Calculated properties

[r²SCAN with HSE06 band edges] BaW2TeO9 [P21], N on O's site, site 2a at 0.21 0.68 0.06: zero phonon line (electron capture at charge 0) = 2.84 eV, relaxation energy (electron capture at charge 0) = 1.15 eV, mean phonon energy (electron capture at charge 0) = 55 meV, lower bound on the Huang Rhys factor (electron capture at charge 0) = 20.9, classical barrier to nonradiative capture (electron capture at charge 0) = 0.62 eV, emission peak if radiative (electron capture at charge 0) = 1.69 eV
[DD-RSH-CAM] 2H-WS2 [#194], Zn interstitial defect (Zn_i) (remark: further charges may be stable): zero phonon line (electron capture at charge +2) = 0.98 eV, relaxation energy (electron capture at charge +2) = 0.04 eV, emission peak if radiative (electron capture at charge +2) = 0.95 eV, emission width at 300 K (electron capture at charge +2) = 0.10 eV
[r²SCAN+rVV10 with HSE06 band edges] ordered Cd0.5Zn0.5Se [#156], Zn-site Cr (CrZn): zero phonon line (electron capture at charge +1) = 1.23 eV, relaxation energy (electron capture at charge +1) = 0.27 eV, mean phonon energy (electron capture at charge +1) = 21 meV, lower bound on the Huang Rhys factor (electron capture at charge +1) = 12.8, classical barrier to nonradiative capture (electron capture at charge +1) = 0.84 eV, emission peak if radiative (electron capture at charge +1) = 0.96 eV
[r²SCAN with HSE06 band edges] ScAlCO [#186], O vacancy (VO) (remark: further charges may be stable): zero phonon line (electron capture at charge +1) = 1.43 eV, relaxation energy (electron capture at charge +1) = 0.50 eV, mean phonon energy (electron capture at charge +1) = 54 meV, lower bound on the Huang Rhys factor (electron capture at charge +1) = 9.3, classical barrier to nonradiative capture (electron capture at charge +1) = 0.43 eV, emission peak if radiative (electron capture at charge +1) = 0.93 eV
[r²SCAN with HSE06 band edges] LiC2O2 [#12], O-site F (FO), site 4i at 0.19 0 0.13: zero phonon line (hole capture at charge 0) = 1.95 eV, relaxation energy (hole capture at charge 0) = 1.40 eV, mean phonon energy (hole capture at charge 0) = 89 meV, lower bound on the Huang Rhys factor (hole capture at charge 0) = 15.7
[r²SCAN with HSE06 band edges] Ca2Al2O5 [Fmmm], interstitial O (remark: further charges may be stable): zero phonon line (electron capture at charge -1) = 2.87 eV, relaxation energy (electron capture at charge -1) = 2.18 eV
[r²SCAN+rVV10 with HSE06 band edges] C22H14 [P21], Al on C's site, site 2a at 0.45 0.62 0.85: zero phonon line (hole capture at charge -1) = 1.96 eV, relaxation energy (hole capture at charge -1) = 0.12 eV, mean phonon energy (hole capture at charge -1) = 104 meV, classical barrier to nonradiative capture (hole capture at charge -1) = 7.35 eV, emission peak if radiative (hole capture at charge -1) = 1.84 eV, emission width at 300 K (hole capture at charge -1) = 0.26 eV
[r²SCAN with HSE06 band edges] Sr2Al6O11 [Pnnm], O vacancy, site 8h at 0.15 0.95 0.16 (remark: further charges may be stable): zero phonon line (hole capture at charge +1) = 3.14 eV, relaxation energy (hole capture at charge +1) = 1.74 eV, mean phonon energy (hole capture at charge +1) = 57 meV, classical barrier to nonradiative capture (hole capture at charge +1) = 0.28 eV, emission peak if radiative (hole capture at charge +1) = 1.41 eV, emission width at 300 K (hole capture at charge +1) = 0.83 eV
[r²SCAN+rVV10 with HSE06 band edges] matlockite-type BiOCl, Cl-site Se (SeCl): zero phonon line (electron capture at charge 0) = 2.19 eV, relaxation energy (electron capture at charge 0) = 0.67 eV, mean phonon energy (electron capture at charge 0) = 30 meV, lower bound on the Huang Rhys factor (electron capture at charge 0) = 21.9, classical barrier to nonradiative capture (electron capture at charge 0) = 0.87 eV, emission peak if radiative (electron capture at charge 0) = 1.52 eV
[HSE06] AgGaTe2 [I-42d], Te on Ga's site: zero phonon line (hole capture at charge -1) = 0.65 eV, relaxation energy (hole capture at charge -1) = 0.24 eV, emission peak if radiative (hole capture at charge -1) = 0.40 eV, emission width at 300 K (hole capture at charge -1) = 0.27 eV
[r²SCAN with HSE06 band edges] LiBeN2H5F4 [#33], F-site Cl (ClF), site 4a at 0.2 0.89 0.8: zero phonon line (electron capture at charge +1) = 5.27 eV, relaxation energy (electron capture at charge +1) = 2.85 eV, mean phonon energy (electron capture at charge +1) = 99 meV, classical barrier to nonradiative capture (electron capture at charge +1) = 0.51 eV, emission peak if radiative (electron capture at charge +1) = 2.42 eV, emission width at 300 K (electron capture at charge +1) = 1.28 eV
[r²SCAN with HSE06 band edges] GeAt4O12 [#2], O interstitial (O_i): zero phonon line (electron capture at charge -1) = 1.97 eV, relaxation energy (electron capture at charge -1) = 1.38 eV, mean phonon energy (electron capture at charge -1) = 53 meV, lower bound on the Huang Rhys factor (electron capture at charge -1) = 26.3, classical barrier to nonradiative capture (electron capture at charge -1) = 0.06 eV